When GeSi$_4$C$_5$ (P3m1) is calculated with PBEsol, the volume of the unit cell is 106.5 Å³ and the number of formula units Z is 1.
We ran r2SCAN on PdNi$_2$Se$_2$ (I4/mmm) and found that its volume of the unit cell (40 atoms) is 626.0 Å³ and its volume per atom is 15.65 Å³.
When Cu$_3$MnAs (P4/nmm) is calculated with r²SCAN+rVV10, the volume of the unit cell (Z = 2) is 132.1 Å³ and the volume per atom is 13.21 Å³.
When MgMn$_2$P$_2$O$_8$ (Amm2) is calculated with r²SCAN+U, the volume of the unit cell is 295.9 Å³ and the number of formula units Z is 2.
We ran PBE on ordered AgI$_{0.5}$Br$_{0.5}$ (Imma) and found that its volume of the unit cell (32 atoms) is 865.1 Å³.
We ran HSE06 on Bi$_2$Ag$_4$O$_5$ (Pnna) and found that its volume of the unit cell (44 atoms) is 769.1 Å³.
We ran PBEsol on In2Se (Pn-3m) and found that its volume of the unit cell (6 atoms) is 294.7 Å³.
We ran PBEsol on Ni$_2$RhIr$_5$Zr$_8$ (Cm) and found that its volume of the unit cell is 561.4 Å³, its number of formula units Z is 2 and its volume per atom is 17.54 Å³.
When CoFeCa$_2$B$_2$ (P-4m2) is calculated with r²SCAN+rVV10, the volume of the unit cell (6 atoms) is 104.4 Å³.
When monazite TbPO$_4$ is calculated with r2SCAN, the volume of the unit cell (24 atoms) is 273.8 Å³ and the volume per atom is 11.41 Å³.
We ran r2SCAN on CrRh$_2$Sb (I4/mmm) and found that its volume of the unit cell (Z = 2) is 121.9 Å³.
When InYF$_6$ (P4/mmm) is calculated with PET-MAD-S 1.6 (machine-learned potential), the volume of the unit cell is 153.0 Å³ and the number of formula units Z is 1.
When MgSmBa$_2$N$_3$ (P2$_1$/m) is calculated with r2SCAN, the volume of the unit cell is 614.9 Å³ and the number of formula units Z is 4.
We ran r²SCAN+rVV10 on Ti$_2$OSe$_2$ (Pnma) and found that its volume of the unit cell (Z = 4) is 335.2 Å³.
When GaIn$_2$P$_3$ (Imm2) is calculated with r2SCAN, the volume of the unit cell is 285.6 Å³ and the number of formula units Z is 2.
We ran PBEsol on Ba2Sr2InGa3Al4 (I4mm) and found that its volume of the unit cell is 634.9 Å³ and its number of atoms in the cell is 24.
We ran SevenNet-0+D3(BJ) (machine-learned potential) on beta-TaNO (P2$_1$/c) and found that its volume of the unit cell (Z = 4) is 128.9 Å³.
When La3Al (Pm-3m) is calculated with PBEsol, the volume of the unit cell is 116.5 Å³ and the number of formula units Z is 1.
When γ-CuI (F-43m) is calculated with PBEsol, the volume of the unit cell (Z = 4) is 209.2 Å³.
When MoTi$_3$Si$_2$C$_6$ (C2) is calculated with PET-MAD-S 1.6 (machine-learned potential), the volume of the unit cell is 291.3 Å³ and the number of formula units Z is 2.
When wurtzite AlN (P6$_3$mc) is calculated with optB88-vdW, the volume of the unit cell (Z = 2) is 42.95 Å³ and the volume per atom is 10.74 Å³.
When Cd$_2$PtPd$_2$S$_8$ (C2/m) is calculated with r2SCAN, the volume of the unit cell (Z = 2) is 533.4 Å³.
We ran PBE+U on CrFeKF$_6$ (Imma) and found that its volume of the unit cell (36 atoms) is 574.9 Å³.
When CuAg3Zn2Si2S8 (P1) is calculated with PBEsol, the volume of the unit cell (16 atoms) is 311.5 Å³.